Crystal & Symmetry & Case & Theory & Remark & Calculated energy gap [eV] & measured \\
\hline
RuSr3C4 & C2/m, no. 12 & - & hybrid DFT (HSE06) & - & 0.00 & - \\
Mo8Ti & C2/m, no. 12 & - & DFT (r2SCAN) & - & 0.00 & - \\
MoKF6 & Immm, no. 71 & - & hybrid DFT (HSE06) & - & 2.20 & - \\
UEr2O6 & Immm, no. 71 & - & hybrid DFT (HSE06) & 4f levels left out & 3.03 & - \\
SnMnCu2Se2S2 & C2, no. 5 & - & hybrid DFT (HSE06) & - & 1.09 & - \\
SrZrN2 & P4/nmm & - & GW (G0W0@PBE) & - & 2.21 & - \\
CoTiLiH6 & F-43m, no. 216 & - & DFT (r2SCAN) & - & 0.09 & - \\
YSc3Se2 & C2/m & - & hybrid DFT (HSE06) & - & 0.00 & - \\
Sr3BaS4 & Cmmm, no. 65 & - & r²SCAN+rVV10 & - & 2.69 & - \\
In5NP3As & Cm, no. 8 & (010) face, slab thickness = 8.1 Å & HISS & - & 2.00 & - \\
platinum(VI) fluoride & Pnma, no. 62 & - & hybrid DFT (HSE06) & - & 1.02 & - \\
RhPt2MgO6 & Cmmm, no. 65 & - & hybrid DFT (HSE06) & - & 0.18 & - \\
La2S2Te & Immm, no. 71 & - & hybrid DFT (HSE06) & - & 2.73 & - \\
ZnMgO2 & R3m, no. 160 & - & mTASK & - & 3.06 & Mg0.5Zn0.5O (alloy): band gap = 4.5 eV (film, metastable solid solution) \\
ZnZr2Mg & P4mm, no. 99 & - & DFT (r2SCAN) & - & 0.00 & - \\
CoMnV2 & P4/mmm, no. 123 & - & DFT (r2SCAN) & - & 0.00 & - \\